First-principles data

Q: What does HSE give for ordered Ti2Si0.5Sn0.5 (C2/m) (using the Ti4AlSn cell parameters)?
A: The density of states within about 0.2 eV of the Fermi energy is 0.572 states/eV per atom.

Q: What does r2SCAN+rVV10 give for TlRb3Cl6 (P2_1/c)?
A: The second-order elastic constant C11 is 33.7 GPa, the second-order elastic constant C12 is 16.1 GPa, the second-order elastic constant C13 is 12.9 GPa, the second-order elastic constant C22 is 28.2 GPa, the second-order elastic constant C23 is 12.2 GPa and the second-order elastic constant C33 is 29.2 GPa.

Q: What does r2SCAN+rVV10 give for Eu3SbN (Pm-3m)?
A: The net spin moment is 4.20 μ_B/atom.

Q: What does r2SCAN+rVV10 give for a (001) slab of BiCsGeS4 (P2_1/c) (terminated by Cs over S)?
A: The surface energy per unit area is 0.24 J/m².

Q: What does r²SCAN give for La8Sn2Si (C2/m)?
A: The TMF is 54 K and the asymptotic Curie temperature is 54 K.

Task: estimate the HSE result for MoReB2 (I-4m2) ((1,1) superlattice).
Answer: density of states within about 0.4 eV of the Fermi energy 0.336 states/eV per atom

Q: What does r2SCAN + spin-orbit coupling give for Ag5AsSe4 (P1) (remark: The undoped crystal's own electrons and holes change the coefficient by 10 μV/K or more up to 10¹⁸ per cm³ at 900 K, and the second set's often at heavier doping and lower temperature too. Those values hang on the gap, and on giving electrons and holes the same relaxation time. r2SCAN usually makes a gap too narrow. HSE06 gives these bands a gap of 1.52 eV)?
A: The intrinsic carrier concentration ni at T = 600 K is 3e+15 per cm³ and the intrinsic carrier concentration ni at T = 900 K is 2.1e+17 per cm³.

Q: What does r²SCAN give for Cr3W4V (P4/mmm)?
A: The interband contribution to ε2 at 0.5 eV is 61, the interband contribution to ε2 at 0.75 eV is 40, the interband contribution to ε2 at 1 eV is 49, the interband contribution to ε2 at 1.25 eV is 42, the interband contribution to ε2 at 1.5 eV is 33 and the interband contribution to ε2 at 2 eV is 29.

Q: What does r²SCAN give for CuAg3Se2 (R32) (biaxial ε∥ = -1%, (11-20) plane) (remark: doubtful: the gap is so narrow that the bands may be crossed or inverted)?
A: The theoretical energy band gap is 0.11 eV.

Q: What does r2SCAN+rVV10 shifted to the HSE06 gap give for Ba2N2Te (C2/c)?
A: The theoretical energy difference ΔE (absorption onset minus band gap) is 0.08 eV, the threshold energy for direct absorption of 10 per micrometer is 1.59 eV and the maximum theoretical PV efficiency for a 0.5-micrometer-thick absorber (direct absorption only) is 30.7 %.

Q: What does HSE give for a (110) slab of AuSrAs (I4_1md) (7.7 Å thick)?
A: The theoretical energy band gap is 0.77 eV.

Q: What does SevenNet-0 (machine-learned potential) give for Ta2Ru4CuNi (P4/mmm)?
A: The elastic tensor component C44 is 35.12 GPa, the ν (Hill average) is 0.422, the polycrystalline longitudinal sound velocity is 4.823 km s⁻¹, the polycrystalline transverse sound velocity is 1.767 km s⁻¹ and the Debye characteristic temperature from elastic data is 245.6 K.

Q: What does r²SCAN give for Pt2FeMn (P4/mmm)?
A: The G is 94.5 GPa, the Young modulus is 244 GPa, the Poisson's ratio ν is 0.29, the D_calc is 14.6 g/cm3, the bulk modulus B is 196 GPa and the universal elastic anisotropy index is 0.50.

Q: What does SevenNet-l3i5 (machine-learned potential) give for Mo2WGa3O12 (C2/m) (remark: without LO-TO splitting)?
A: The ω_max(Γ) is 845 cm⁻¹.

Task: estimate the r2SCAN+rVV10 result for amorphous Sn15Te78Se7 (remark: a learned potential made the glass).
Answer: material density 5.80 g/cm3

Task: estimate the r²SCAN result for Al5AuPtCa (Imm2) (remark: metallic, and in good metals electrons carry most of the heat).
Answer: B/G 1.83, speed of longitudinal sound waves 5.10 km s⁻¹, sound velocity vT (shear mode) 2.87 km s⁻¹, average acoustic velocity 3.19 km s⁻¹, T_Debye 359 K and lower limit of lattice thermal conductivity 0.86 W m⁻¹ K⁻¹

Q: What does HISS give for SnSc3P2 (P6_3/mmc)?
A: The min. optical phonon freq. at Γ (imag. as negative) is 57.26 cm⁻¹.

Task: estimate the r²SCAN result for SnPd3Ti (Cmcm).
Answer: plasma frequency ωp 3.73 eV, RMS Fermi velocity 4.66 ×10⁵ m/s, electrical resistivity times electron MFP 17.2 ×10⁻¹⁶ Ω m², minimum plasma frequency 1.68 eV, largest principal plasma frequency 4.42 eV and ρλ product along the best axis 12.3 ×10⁻¹⁶ Ω m²

Q: What does r²SCAN give for Zn2Au10La (Fmmm)?
A: The interband contribution to ε2 at 3 eV is 8.4 and the interband contribution to ε2 at 5 eV is 5.8.

Q: What does HSE give for SrNbO2N (Ima2)?
A: The ε∞ is 7.11, the index of refraction (n) is 2.67, the refractive index anisotropy (Δn) is 0.818, the below-bandgap Fresnel reflectance is 0.207 and the αe is 10.6 Å³ per formula unit.

Task: estimate the GGA-PBEsol result for ordered PbSe0.375Te0.25S0.375 (P2/m) (remark: doubtful: two programs disagree under PBEsol).
Answer: refractive index n (λ = 589 nm) 5.893

Task: estimate the HSE06 + spin-orbit coupling result for p-type transport in Ga4BaO7 (P6_3/m).
Answer: absolute Seebeck coefficient S(T = 300 K) at doping level N = 1e+18 cm⁻³ 739 uV/K, absolute Seebeck coefficient S(T = 300 K) at doping level N = 1e+19 cm⁻³ 540 uV/K, absolute Seebeck coefficient S(T = 300 K) at doping level N = 1e+20 cm⁻³ 344 uV/K and absolute Seebeck coefficient S(T = 300 K) at doping level N = 1e+21 cm⁻³ 157 uV/K

Task: estimate the PBEsol+DMFT result for Ga2Cu4MnHf (P4/mmm).
Answer: maximum long-time d-shell magnetic moment in the paramagnetic phase 3.554 μ_B and largest instantaneous d-electron local moment 3.688 μ_B

Q: What does r2SCAN+rVV10 give for Ni(111) bonded to YF3(111) (β-YF3 type) (remark: this method failed a lab check: a work of adhesion's change between two substrates)?
A: The ideal work of separation is 0.71 J/m², the work of adhesion (capped at twice the metal surface energy) is 0.71 J/m² and the contact angle θ is 136 deg.

Q: What does HSE06+D3 give for TiHf2S3Se3 (R3)?
A: The energy at which optical absorption first reaches 10 per micrometre is 1.994 eV, the R at 589 nm is 37.05 %, the refractive index n (λ = 589 nm) is 3.974, the Im(ñ) at 589 nm is 0.713, the refractive index n (λ = 193 nm) is 2.125 and the Im(ñ) at 193 nm is 1.560.

Q: What does r²SCAN give for a (100) slab of gamma-Zn8Au5 (I-43m) (terminated by a half layer of Au over 2 Zn)?
A: The electron work function is 4.52 eV.

Q: What does DD-RSH-CAM give for an oxygen vacancy in Nb4SnBa6O18 (R-3m) (Wyckoff site 18h, x = 0.16, y = 0.84, z = 0.53) (remark: further charges may be stable)?
A: The (2+/+) double donor level above the valence band is 4.23 eV, the (2+/+) double donor level below the conduction band is 1.62 eV, the (+/0) donor level above the valence band is 4.89 eV and the (+/0) donor level below the conduction band is 0.96 eV.

Q: What does r²SCAN give for In3Rh4Mn (P4/mmm)?
A: The N(EF) is 0.19 per eV per atom.

Q: What does HSE give for Ag2TlAsS4 (I222)?
A: The theoretical energy band gap is 1.67 eV.

Task: estimate the r2SCAN + spin-orbit coupling result for negative charge carriers (e⁻) in Bi2Ca2O2S3 (C2/m).
Answer: highest power factor normalised by the relaxation time at 300 K 19 ×10¹⁰ W/(m K² s), highest power factor normalised by the relaxation time at 600 K 29 ×10¹⁰ W/(m K² s) and highest power factor normalised by the relaxation time at 900 K 36 ×10¹⁰ W/(m K² s)

Q: What does HSE give for IrGaSrO5 (C2/c)?
A: The theoretical energy band gap is 1.52 eV.

Q: What does r²SCAN give for a (10-10) slab of CuPd3Mg2 (P-3m1) (terminated by MgPd over PdCu)?
A: The surface energy per unit area is 1.47 J/m².